NaLaSn2P4Se6S6 [P1] by r²SCAN => total magnetic moment 0.00 μB/formula unit
Nb3Ni2Si [Fd-3m] by PBE => net moment 0.00 μB per formula unit